Computed values

Formula	Symmetry	Method	Remark	Result
Ba<sub>2</sub>Ni<sub>3</sub>	P-3m1	r²SCAN+rVV10	-	total magnetic moment per formula unit 0.44 μB
MnFeO3	R3c	LAK	not the ground state	net moment 8.65 μB/formula unit
CoMnS<sub>3</sub>	P2<sub>1</sub>/m	HISS	another spin order may be lower	magnetic moment 4.0 μB per formula unit
CdAlSiAs<sub>3</sub>	P3<sub>1</sub>	r2SCAN	-	total magnetic moment 0.00 μB per formula unit